Computed values

Task: estimate the r²SCAN result for TaMn3Ni12 (space group P4/mmm).
Answer: volume of the unit cell (16 atoms) 182.6 Å³

Task: estimate the SevenNet-0 (machine-learned potential) result for NaTi2TaO6 (space group R-3).
Answer: unit cell volume (hexagonal axes, Z = 3) 370.9 Å³